First-principles data

Sr2NbPbO6 [P4/mmm] by MACE-MPA-0 (machine-learned potential) → unit cell volume 153.9 Å³, number of atoms in the cell 10
Co₅V [Cmmm] by GGA-PBEsol (remark: doubtful) → cell volume (12 atoms) 126.2 Å³, volume per atom 10.51 Å³
I₃Nb [P6₃/mcm] by r²SCAN → cell volume (Z = 2) 317.5 Å³, volume per atom 39.69 Å³
AlCu₂GaO₄ [C2/m] by r²SCAN → cell volume V (16 atoms) 166.4 Å³
CdCoO₆Zn₄ [R3] by CHGNet 0.3.0 (machine-learned potential) → unit cell volume (hexagonal axes) 470.4 Å³, number of formula units Z 3
CdSnAs2 [Pmc21] by GGA-PBE → unit cell volume 235.2 Å³, number of formula units Z 2
Ba₂Cu₃NiSi₂ [P3m1] by SG4 → cell volume (Z = 1) 162.2 Å³
In₂STe [Pmn2₁] by GGA-PBEsol → unit cell volume 214.9 Å³, number of formula units Z 2
GeSiSn [C2/m] by GGA-PBEsol → unit-cell volume 303.1 Å³, number of formula units Z 4
RuPd2Pt3Si3 [Amm2] by PET-OMat-S (machine-learned potential) → unit-cell volume 264.3 Å³, number of formula units Z 2, volume per atom 14.68 Å³
CuPdSn₄ [P4/mmm] by GGA-PBEsol → unit cell volume (Z = 1) 132.2 Å³, volume per atom 22.03 Å³
sulvanite (Cu₃S₄V) by r2SCANh → unit cell volume (8 atoms) 157.0 Å³